Q: What does r²SCAN give for Cs2U2O7 [C2/m]?
A: The cell volume per atom is 20 Å³ per atom.

Q: What does r²SCAN give for Ca2Pd3AuSb4 [P-4m2]?
A: The absorption cross section per particle volume (C_abs/V) for a small sphere immersed in water, 400 to 700 nm is 23 μm²/μm³ and the absorption cross section per particle volume (C_abs/V) for a small sphere immersed in water, 700 to 1350 nm is 6.8 μm²/μm³.

Q: What does HSEsol give for LaPdZn2Si [Imm2]?
A: The density of states N(E) averaged over approximately E_F ± 0.2 eV is 0.368 states/eV per atom.

Q: What does LDA give for a 2D sheet of ScOCl [Pmmn] (1L)?
A: The energy of cleavage is 0.2 J/m^2.